Computed values

When conduction-band electrons in ZnAl2Se2S2 [C2, No. 5] is calculated with HSE06 + SOC, the 900 K Seebeck coefficient when doped to 1e+18 carriers per cubic centimeter is -528 uV/K, the 900 K Seebeck coefficient when doped to 1e+19 carriers per cubic centimeter is -335 uV/K and the 900 K Seebeck coefficient when doped to 1e+20 carriers per cubic centimeter is -184 uV/K.

When holes in SrSnO3 [Imma] is calculated with HSE06 + SOC, the 900 K Seebeck coefficient when doped to 1e+18 carriers per cubic centimeter is 821 uV/K, the 900 K Seebeck coefficient when doped to 1e+19 carriers per cubic centimeter is 623 uV/K, the 900 K Seebeck coefficient when doped to 1e+20 carriers per cubic centimeter is 424 uV/K and the 900 K Seebeck coefficient when doped to 1e+21 carriers per cubic centimeter is 229 uV/K.

We ran r2SCAN + SOC on electrons in NdCuOTe [P4/nmm] and found that its 900 K Seebeck coefficient when doped to 1e+18 carriers per cubic centimeter is -752 uV/K, its 900 K Seebeck coefficient when doped to 1e+19 carriers per cubic centimeter is -555 uV/K, its 900 K Seebeck coefficient when doped to 1e+20 carriers per cubic centimeter is -358 uV/K and its 900 K Seebeck coefficient when doped to 1e+21 carriers per cubic centimeter is -168 uV/K.

When holes in MgCd3O4 [P-43m] is calculated with HSE06 + SOC, the 900 K Seebeck coefficient when doped to 1e+18 carriers per cubic centimeter is 885 uV/K, the 900 K Seebeck coefficient when doped to 1e+19 carriers per cubic centimeter is 686 uV/K, the 900 K Seebeck coefficient when doped to 1e+20 carriers per cubic centimeter is 488 uV/K and the 900 K Seebeck coefficient when doped to 1e+21 carriers per cubic centimeter is 289 uV/K.

We ran r2SCAN + SOC on conduction-band electrons in GaAlTe2 [P-6m2, No. 187] (remark: The undoped crystal's own electrons and holes change the coefficient by 10 μV/K or more up to 10¹⁸ per cm³ at 900 K, and the second set's often at heavier doping and lower temperature too. Those values hang on the gap, and on giving electrons and holes the same relaxation time. r2SCAN usually makes a gap too narrow. HSE06 gives these bands a gap of 1.10 eV) and found that its 900 K Seebeck coefficient when doped to 1e+18 carriers per cubic centimeter is -362 uV/K, its 900 K Seebeck coefficient when doped to 1e+19 carriers per cubic centimeter is -422 uV/K, its 900 K Seebeck coefficient when doped to 1e+20 carriers per cubic centimeter is -232 uV/K and its 900 K Seebeck coefficient when doped to 1e+21 carriers per cubic centimeter is -92 uV/K.

When electrons in Zn2Ni3O8 [C2/m] is calculated with HSE06 + SOC, the 900 K Seebeck coefficient when doped to 1e+18 carriers per cubic centimeter is -799 uV/K, the 900 K Seebeck coefficient when doped to 1e+19 carriers per cubic centimeter is -601 uV/K, the 900 K Seebeck coefficient when doped to 1e+20 carriers per cubic centimeter is -403 uV/K and the 900 K Seebeck coefficient when doped to 1e+21 carriers per cubic centimeter is -213 uV/K.

We ran r2SCAN + SOC on mobile holes (h⁺) in YIn3S6 [P2_1/m, No. 11] and found that its 900 K Seebeck coefficient when doped to 1e+18 carriers per cubic centimeter is 708 uV/K, its 900 K Seebeck coefficient when doped to 1e+19 carriers per cubic centimeter is 510 uV/K, its 900 K Seebeck coefficient when doped to 1e+20 carriers per cubic centimeter is 312 uV/K and its 900 K Seebeck coefficient when doped to 1e+21 carriers per cubic centimeter is 116 uV/K.

We ran r2SCAN + SOC on mobile holes (h⁺) in chalcopyrite ZnSnAs2 [I-42d, No. 122] (remark: The undoped crystal's own electrons and holes change the coefficient by 10 μV/K or more up to 10¹⁸ per cm³ at 600 K and up to 10¹⁹ at 900 K, and the second set's often at heavier doping and lower temperature too. Those values, of which some even have their sign reversed, hang on the gap, and on giving electrons and holes the same relaxation time. r2SCAN usually makes a gap too narrow. HSE06 gives these bands a gap of 0.71 eV) and found that its 900 K Seebeck coefficient when doped to 1e+18 carriers per cubic centimeter is -72 uV/K, its 900 K Seebeck coefficient when doped to 1e+19 carriers per cubic centimeter is 323 uV/K, its 900 K Seebeck coefficient when doped to 1e+20 carriers per cubic centimeter is 240 uV/K and its 900 K Seebeck coefficient when doped to 1e+21 carriers per cubic centimeter is 103 uV/K.

When mobile holes (h⁺) in AgCuAl2S4 [I-42m, No. 121] is calculated with HSE06 + SOC, the 900 K Seebeck coefficient when doped to 1e+18 carriers per cubic centimeter is 771 uV/K, the 900 K Seebeck coefficient when doped to 1e+19 carriers per cubic centimeter is 573 uV/K, the 900 K Seebeck coefficient when doped to 1e+20 carriers per cubic centimeter is 377 uV/K and the 900 K Seebeck coefficient when doped to 1e+21 carriers per cubic centimeter is 196 uV/K.

When conduction-band electrons in La3ReO8 [Cmcm, No. 63] is calculated with r2SCAN + SOC, the 900 K Seebeck coefficient when doped to 1e+18 carriers per cubic centimeter is -770 uV/K, the 900 K Seebeck coefficient when doped to 1e+19 carriers per cubic centimeter is -572 uV/K, the 900 K Seebeck coefficient when doped to 1e+20 carriers per cubic centimeter is -374 uV/K and the 900 K Seebeck coefficient when doped to 1e+21 carriers per cubic centimeter is -177 uV/K.

When mobile holes (h⁺) in arsenopyrite-type CoSb2 is calculated with r2SCAN + SOC (remark: The undoped crystal's own electrons and holes change the coefficient by 10 μV/K or more up to 10²⁰ per cm³ at 300 K, up to 10²⁰ at 600 K and up to 10²¹ at 900 K, and the second set's often at heavier doping and lower temperature too. Those values, of which some even have their sign reversed, hang on the overlap, and on giving electrons and holes the same relaxation time. HSE06 gives these bands no gap), the 900 K Seebeck coefficient when doped to 1e+18 carriers per cubic centimeter is -8 uV/K, the 900 K Seebeck coefficient when doped to 1e+19 carriers per cubic centimeter is -7 uV/K, the 900 K Seebeck coefficient when doped to 1e+20 carriers per cubic centimeter is 6 uV/K and the 900 K Seebeck coefficient when doped to 1e+21 carriers per cubic centimeter is 57 uV/K.

When conduction-band electrons in Ba2Si [Pnma, No. 62] is calculated with r2SCAN + SOC (remark: The undoped crystal's own electrons and holes change the coefficient by 10 μV/K or more up to 10¹⁸ per cm³ at 300 K, up to 10¹⁹ at 600 K and up to 10²⁰ at 900 K, and the second set's often at heavier doping and lower temperature too. Those values hang on the gap, and on giving electrons and holes the same relaxation time. r2SCAN usually makes a gap too narrow. HSE06 gives these bands a gap of 0.32 eV), the 900 K Seebeck coefficient when doped to 1e+19 carriers per cubic centimeter is -76 uV/K, the 900 K Seebeck coefficient when doped to 1e+20 carriers per cubic centimeter is -150 uV/K and the 900 K Seebeck coefficient when doped to 1e+21 carriers per cubic centimeter is -83 uV/K.

When mobile holes (h⁺) in NaTaN2 [R-3m, No. 166] is calculated with HSE06 + SOC, the 900 K Seebeck coefficient when doped to 1e+18 carriers per cubic centimeter is 665 uV/K, the 900 K Seebeck coefficient when doped to 1e+19 carriers per cubic centimeter is 468 uV/K, the 900 K Seebeck coefficient when doped to 1e+20 carriers per cubic centimeter is 281 uV/K and the 900 K Seebeck coefficient when doped to 1e+21 carriers per cubic centimeter is 148 uV/K.

When mobile holes (h⁺) in BaSrGaGeN [P2_1/m, No. 11] is calculated with r2SCAN + SOC (remark: The undoped crystal's own electrons and holes change the coefficient by 10 μV/K or more up to 10¹⁹ per cm³ at 300 K, up to 10²⁰ at 600 K and up to 10²⁰ at 900 K, and the second set's often at heavier doping and lower temperature too. Those values hang on the gap, and on giving electrons and holes the same relaxation time. r2SCAN usually makes a gap too narrow. HSE06 gives these bands a gap of 0.37 eV), the 900 K Seebeck coefficient when doped to 1e+18 carriers per cubic centimeter is 73 uV/K, the 900 K Seebeck coefficient when doped to 1e+19 carriers per cubic centimeter is 86 uV/K, the 900 K Seebeck coefficient when doped to 1e+20 carriers per cubic centimeter is 143 uV/K and the 900 K Seebeck coefficient when doped to 1e+21 carriers per cubic centimeter is 53 uV/K.

When mobile holes (h⁺) in MgAgAs-type ErNiSb is calculated with r2SCAN + SOC (remark: The undoped crystal's own electrons and holes change the coefficient by 10 μV/K or more up to 10¹⁹ per cm³ at 600 K and up to 10²⁰ at 900 K, and the second set's often at heavier doping and lower temperature too. Those values hang on the gap, and on giving electrons and holes the same relaxation time. In the DFT code and without spin-orbit coupling, HSE06 gives these bands a gap of 0.42 eV), the 900 K Seebeck coefficient when doped to 1e+18 carriers per cubic centimeter is 37 uV/K, the 900 K Seebeck coefficient when doped to 1e+19 carriers per cubic centimeter is 102 uV/K, the 900 K Seebeck coefficient when doped to 1e+20 carriers per cubic centimeter is 222 uV/K and the 900 K Seebeck coefficient when doped to 1e+21 carriers per cubic centimeter is 93 uV/K.

We ran HSE06 + SOC on electrons in CsLiSO3·2H2O [Cm] and found that its 900 K Seebeck coefficient when doped to 1e+18 carriers per cubic centimeter is -708 uV/K, its 900 K Seebeck coefficient when doped to 1e+19 carriers per cubic centimeter is -510 uV/K, its 900 K Seebeck coefficient when doped to 1e+20 carriers per cubic centimeter is -314 uV/K and its 900 K Seebeck coefficient when doped to 1e+21 carriers per cubic centimeter is -132 uV/K.

When mobile holes (h⁺) in calcium-intercalated graphite (CaC6) is calculated with HSE06 + SOC, the 900 K Seebeck coefficient when doped to 1e+18 carriers per cubic centimeter is -5 uV/K, the 900 K Seebeck coefficient when doped to 1e+19 carriers per cubic centimeter is -5 uV/K, the 900 K Seebeck coefficient when doped to 1e+20 carriers per cubic centimeter is -5 uV/K and the 900 K Seebeck coefficient when doped to 1e+21 carriers per cubic centimeter is -5 uV/K.

We ran r2SCAN + SOC on mobile holes (h⁺) in TiSe3 [P2_1/m, No. 11] (remark: The undoped crystal's own electrons and holes change the coefficient by 10 μV/K or more up to 10¹⁹ per cm³ at 300 K, up to 10²⁰ at 600 K and up to 10²⁰ at 900 K, and the second set's often at heavier doping and lower temperature too. Those values, of which some even have their sign reversed, hang on the gap, and on giving electrons and holes the same relaxation time. r2SCAN usually makes a gap too narrow. HSE06 gives these bands a gap of 0.46 eV) and found that its 900 K Seebeck coefficient when doped to 1e+18 carriers per cubic centimeter is -119 uV/K, its 900 K Seebeck coefficient when doped to 1e+19 carriers per cubic centimeter is -111 uV/K, its 900 K Seebeck coefficient when doped to 1e+20 carriers per cubic centimeter is -20 uV/K and its 900 K Seebeck coefficient when doped to 1e+21 carriers per cubic centimeter is 104 uV/K.

When holes in As2Te2S [R-3m] is calculated with r2SCAN + SOC (remark: The undoped crystal's own electrons and holes change the coefficient by 10 μV/K or more up to 10¹⁸ per cm³ at 600 K and up to 10¹⁹ at 900 K, and the second set's often at heavier doping and lower temperature too. Those values hang on the gap, and on giving electrons and holes the same relaxation time. r2SCAN usually makes a gap too narrow. HSE06 gives these bands a gap of 0.81 eV), the 900 K Seebeck coefficient when doped to 1e+18 carriers per cubic centimeter is 23 uV/K, the 900 K Seebeck coefficient when doped to 1e+19 carriers per cubic centimeter is 432 uV/K, the 900 K Seebeck coefficient when doped to 1e+20 carriers per cubic centimeter is 336 uV/K and the 900 K Seebeck coefficient when doped to 1e+21 carriers per cubic centimeter is 156 uV/K.

When holes in Al8C3N4 [R-3m] is calculated with r2SCAN + SOC (remark: The undoped crystal's own electrons and holes change the coefficient by 10 μV/K or more up to 10²¹ per cm³ at 300 K, up to 10²¹ at 600 K and up to 10²¹ at 900 K, and the second set's often at heavier doping and lower temperature too. Those values, of which some even have their sign reversed, hang on the overlap, and on giving electrons and holes the same relaxation time. r2SCAN can close a real gap. HSE06 gives these bands no gap), the 900 K Seebeck coefficient when doped to 1e+18 carriers per cubic centimeter is -3 uV/K, the 900 K Seebeck coefficient when doped to 1e+19 carriers per cubic centimeter is -3 uV/K, the 900 K Seebeck coefficient when doped to 1e+20 carriers per cubic centimeter is -3 uV/K and the 900 K Seebeck coefficient when doped to 1e+21 carriers per cubic centimeter is -2 uV/K.

When mobile holes (h⁺) in KPrS2 [R-3m, No. 166] is calculated with HSE, the 900 K Seebeck coefficient when doped to 1e+18 carriers per cubic centimeter is 766 uV/K, the 900 K Seebeck coefficient when doped to 1e+19 carriers per cubic centimeter is 568 uV/K, the 900 K Seebeck coefficient when doped to 1e+20 carriers per cubic centimeter is 373 uV/K and the 900 K Seebeck coefficient when doped to 1e+21 carriers per cubic centimeter is 200 uV/K.

When conduction-band electrons in MoSeS [P-6m2, No. 187] is calculated with r2SCAN + SOC (remark: The undoped crystal's own electrons and holes change the coefficient by 10 μV/K or more up to 10¹⁸ per cm³ at 600 K and up to 10¹⁹ at 900 K, and the second set's often at heavier doping and lower temperature too. Those values hang on the gap, and on giving electrons and holes the same relaxation time. r2SCAN usually makes a gap too narrow. HSE06 gives these bands a gap of 0.97 eV), the 900 K Seebeck coefficient when doped to 1e+18 carriers per cubic centimeter is -138 uV/K, the 900 K Seebeck coefficient when doped to 1e+19 carriers per cubic centimeter is -370 uV/K, the 900 K Seebeck coefficient when doped to 1e+20 carriers per cubic centimeter is -243 uV/K and the 900 K Seebeck coefficient when doped to 1e+21 carriers per cubic centimeter is -88 uV/K.

When holes in rhombohedral LaGaO3 [R-3c] is calculated with r2SCAN + SOC, the 900 K Seebeck coefficient when doped to 1e+18 carriers per cubic centimeter is 870 uV/K, the 900 K Seebeck coefficient when doped to 1e+19 carriers per cubic centimeter is 672 uV/K, the 900 K Seebeck coefficient when doped to 1e+20 carriers per cubic centimeter is 474 uV/K and the 900 K Seebeck coefficient when doped to 1e+21 carriers per cubic centimeter is 277 uV/K.